DFT results

crystal  symmetry  theory  result
Ge2PbC3  P3m1  r²SCAN  unit cell volume 86.55 Å³; number of atoms in the cell 6
zinc phosphorus triselenide  No. 148  r2SCAN+D4  unit cell volume (hexagonal axes) 688.2 Å³; number of formula units Z 3
Cu3FeS4  No. 215  LDA  unit cell volume 138.5 Å³; number of formula units Z 1; volume per atom 17.32 Å³
cadmium antimonide  No. 61  r²SCAN  unit cell volume (16 atoms) 470.6 Å³
Ta8W7Au6  No. 139  r²SCAN  unit cell volume (42 atoms) 709.4 Å³; volume per atom 16.89 Å³
HfSiO4  F-43m  PET-OMat-S (machine-learned potential)  unit cell volume 560.2 Å³; number of atoms in the cell 24
elpasolite-type K2NaGaF6  No. 225  r²SCAN  unit cell volume 554.0 Å³; number of atoms in the cell 40; volume per atom 13.85 Å³
SrLaNi2Ge4  No. 38  r²SCAN  unit cell volume 312.2 Å³; number of formula units Z 2
BaHgS2  No. 26  vdW-DF3-opt2  unit cell volume 442.4 Å³; number of formula units Z 4
RbNa2BiBr6  No. 146  PET-MAD-S 1.6 (machine-learned potential)  unit cell volume (hexagonal axes, Z = 3) 1038 Å³
Ti2NbCN2  I4mm  PBEsol  unit cell volume 119.2 Å³; number of atoms in the cell 12; volume per atom 9.937 Å³
La2Rh3Ni  No. 166  mBEEF  unit cell volume (hexagonal axes, Z = 3) 318.0 Å³